Task: estimate the r²SCAN+rVV10 result for CsInBiH (cesium indium bismuth hydride) [P3m1].
Answer: length of lattice vector a 4.785 angstrom, c-axis lattice parameter 6.588 angstrom, calculated density 5.817 g cm⁻³ and mean distance to the closest neighbouring atom 2.376 angstrom

Q: What does WC give for hexagonal diamond Si?
A: The lowest zone-center optical phonon frequency (negative if imaginary) is 90.80 1/cm.